Computed values

Compound, Space group, Method, Result
AlNbTiW, F-43m, r2SCAN+SOC, unit cell volume (16 atoms) 262.6 Å³
Au2BiO4Sc, P-3m1, SevenNet-l3i5 (machine-learned potential), conventional cell volume (Z = 1) 131.1 Å³
Al4Au2GeLa, P4/nmm, r2SCAN, volume of the conventional unit cell (Z = 2) 312.0 Å³
cubic diamond (carbon), -, r2SCAN, volume of the conventional unit cell 45.24 Å³; number of atoms in the cell 8
C12H12Cl4N2Ni, P-1, r2SCAN+D3(BJ), cell volume 344.3 Å³; number of atoms in the cell 31
AgAlCuTi, P4mm, EAM (force field), conventional cell volume (4 atoms) 64.54 Å³
AlFeLa2O6, R-3, r2SCAN, "cell volume V (hexagonal axes, 30 atoms) 346.5 Å³"
Al3BiSb2, I-4m2, PET-OMat-S (machine-learned potential), volume of the conventional unit cell 375.4 Å³; number of formula units Z 2; volume per atom 31.28 Å³
MgTe2Zn, Pmc2_1, r2SCAN, unit cell volume (8 atoms) 249.5 Å³
Cu5NiRu2, P3m1, vdW-DF3-opt2, unit cell volume (Z = 1) 96.85 Å³; volume per atom 12.11 Å³
C10H6N2O4, C2/c, r2SCAN+rVV10, volume of the conventional unit cell 869.4 Å³; number of atoms in the cell 88
BiK4O5P, Amm2, MACE-MPA-0 (machine-learned potential), conventional cell volume (Z = 2) 513.4 Å³; volume per atom 23.34 Å³